Calculated properties

ErZn12 on ZnO(10-10) was studied in r2SCAN with HSE06 band edges (remark: this method failed its lab check; 4f levels left out), where its Schottky barrier Φp equals 2.65 eV. Within r2SCAN, PtSc4Se2S in P2/m is found to have a CIELAB lightness L* of 66, a colour parameter a* of -3, a CIELAB yellow-blue coordinate b* of 12 and a C*ab of 12.